Simulation summary

Task: estimate the r2SCAN result for trigonal Eu2Tl3In (space group P3m1, trigonal).
Answer: net moment 0.00 μB per atom

Q: What does HSE06 + spin-orbit coupling give for p-type carriers in B2 HfOs?
A: The Seebeck coefficient at 900 K (doping 1e+18 per cm³) is 18 μV/K, the Seebeck coefficient at 900 K (doping 1e+19 per cm³) is 18 μV/K, the Seebeck coefficient at 900 K (doping 1e+20 per cm³) is 18 μV/K and the Seebeck coefficient at 900 K (doping 1e+21 per cm³) is 23 μV/K.

Task: estimate the MACE-MPA-0 (machine-learned potential) result for hexagonal NbAuAl (space group P-6m2, hexagonal).
Answer: lowest optical phonon at the zone centre (negative if imaginary) 86.82 cm⁻¹

Q: What does r2SCAN with HSE06 band edges give for a vanadium-on-In substitution in cubic InAl3As4 (space group P-43m, cubic)?
A: The emission width at 300 K (hole capture at charge -1) is 0.22 eV.

Q: What does r2SCAN+U give for tetragonal MnTiSnO6 (space group P42nm, tetragonal)?
A: The quadrupole coupling size (Ti) is 12.4 MHz, the highest NQR line (Ti) is 2.46 MHz, the field gradient Vzz (Sn) is -4.61 ×10²¹ V/m² and the field gradient's asymmetry (Sn) is 0.76.

Task: estimate the r2SCAN+rVV10 result for melt-quenched amorphous Si0.76Sr0.24O1.76 (remark: a learned potential made the glass).
Answer: harmonic heat capacity (100 K) 0.255 J/(g K), harmonic heat capacity (150 K) 0.376 J/(g K), harmonic heat capacity (200 K) 0.474 J/(g K), harmonic heat capacity (250 K) 0.554 J/(g K), harmonic heat capacity (300 K) 0.621 J/(g K) and harmonic heat capacity (400 K) 0.721 J/(g K)

Task: estimate the r2SCAN result for orthorhombic TiO(SO4)·H2O (space group P212121, orthorhombic).
Answer: bulk modulus 35 GPa

Q: What does SCAN give for a neutral Hf vacancy in MgHfTi2C (space group P4/mmm) (30-atom cell)?
A: The density of states within about 0.4 eV of the Fermi level is 0.683 states/eV per atom.

Q: What does HSE06 give for triclinic BiZrO4 (space group P-1, triclinic)?
A: The calculated band gap is 2.26 eV.

Task: estimate the HSE06 result for trigonal BaIrAsO6 (space group P312, trigonal).
Answer: energy of formation -1.53 eV per atom

Task: estimate the r2SCAN+rVV10 result for monoclinic ZrV2Te6 (space group C2/m, monoclinic).
Answer: resistivity times mean free path along worst axis 58.5 ×10⁻¹⁶ Ω m² and spin polarisation of current -46 %

Q: What does r2SCAN+rVV10 with HSE06 band edges give for orthorhombic AlGaN2 (100) [wurtzite (11-20)] deposited on fluorite CaF2 (110)?
A: The valence offset (film less substrate) is 4.37 eV and the conduction offset (film less substrate) is -0.734 eV.

Q: What does r2SCAN give for rhombohedral Y3Pd7Ag2 (space group R-3m, rhombohedral)?
A: The permittivity at 633 nm (ε1) is -4.7 and the permittivity at 633 nm (ε2) is 21.

Q: What does r2SCANh give for Ge2TeSe (space group R-3m)?
A: The volume is 24.3 Å³ per atom.

Q: What does r2SCAN give for trigonal Ni2Pt7 (space group P-31m, trigonal)?
A: The net moment is 0.00 μB per atom.

Task: estimate the r2SCAN result for monoclinic Tl2NiPu3O12 (space group C2/m, monoclinic).
Answer: electron mass (at 19° from the normal to the ab plane) 2.4 m_e, electron mass (along b) 2.5 m_e and electron mass (at 19° from a) 27 m_e